r2SCAN+U gives GaTiO3 (gallium titanium oxide) (C2/m, no. 12) a conventional cell volume (Z = 4) of 282.6 Å³.
PBE+D3(BJ) predicts that GePtS2Se2 (P3m1, no. 156) has a conventional cell volume of 240.8 Å³ and a number of formula units Z of 2.
vdW-DF3-opt2 gives brannerite-type magnesium metavanadate (C2/m, no. 12) a conventional cell volume of 199.8 Å³ and a number of formula units Z of 2.
DFT-r2SCAN gives NaCuI6 (sodium copper iodide) (P-1, no. 2) a conventional cell volume (8 atoms) of 342.7 Å³.